Computed values

compound; method; remark; vibrational entropy at 300 K [k_B per atom]; ZPE [meV/atom]
amorphous Co0.82Zr0.18; DFT-r2SCAN; a learned potential made the glass; 3.85; 33.2
amorphous Ge0.21As0.49Te0.2S0.1; r2SCAN+rVV10; a learned potential made the glass; 4.69; 28.3
amorphous Si0.56B0.25Al0.1Li0.09O1.69; r2SCAN+rVV10; a learned potential made the glass; 1.71; 108
amorphous Si0.54K0.3B0.08Na0.08O1.39; r2SCAN+rVV10; a learned potential made the glass; 2.32; 89.6
amorphous Sn0.12Ge0.25Te0.63; r2SCAN+rVV10; a learned potential made the glass; 5.80; 18.9
amorphous Fe0.91Ta0.09; DFT-r2SCAN; "a learned potential made the glass; some cells are partly ordered"; 3.64; 36.0
amorphous Ta0.37Hf0.35Ge0.22W0.06O2.25; r2SCAN+rVV10; a learned potential made the glass; 2.42; 72.4
amorphous Hf55Ta34Y11 oxide; r2SCAN+rVV10; a learned potential made the glass; 2.42; 69.0
amorphous Si0.9Zr0.1Ox; r2SCAN+rVV10; "a learned potential made the glass; the cells have voids"; 1.74; 101
amorphous Ge40As22Se38; r2SCAN+rVV10; a learned potential made the glass; 4.63; 27.9
amorphous Ge0.13Te0.25Se0.62; r2SCAN+rVV10; a learned potential made the glass; 5.36; 23.8
amorphous Ti0.56Al0.44O1.78; r2SCAN+rVV10; a learned potential made the glass; 1.82; 81.9
amorphous Zr59Si41 oxide; r2SCAN+rVV10; a learned potential made the glass; 2.04; 82.7
amorphous Fe0.79W0.13Ta0.08; DFT-r2SCAN; a learned potential made the glass; 3.74; 34.8
amorphous Mo60W40; DFT-r2SCAN; "a learned potential made the glass; some cells are partly ordered"; 4.26; 28.7
amorphous Zn0.46In0.35Sn0.19Ox; r2SCAN+rVV10; a learned potential made the glass; 2.68; 60.7
amorphous Si0.55Al0.36Zr0.09O1.82; r2SCAN+rVV10; a learned potential made the glass; 1.76; 96.6
amorphous Zr75Ba25 oxynitride with 13% N; r2SCAN+rVV10; a learned potential made the glass; 2.65; 62.1
amorphous Te-S-Si (30 at.% S and 20 at.% Si, balance Te); r2SCAN+rVV10; a learned potential made the glass; 4.67; 36.0
amorphous Ge10Se80Te10; r2SCAN+rVV10; a learned potential made the glass; 5.29; 24.7